Calculated properties

r2SCAN predicts that ZnSe (space group R3m, no. 160) has an electron DOS mass mde of 0.13 m_e, a conduction band effective density of states Nc at 300 K of 1.2e+18 cm^-3, an energy of the next conduction band above the lowest one of 1.07 eV, a hole effective mass of 0.91 m_e, a mh* (DOS) of 1.5 m_e and an effective DOS Nv (T = 300 K) of 4.8e+19 cm^-3. Experiment gives ZnSe (F-43m) a hole mass of 0.6 m_e (density-of-states).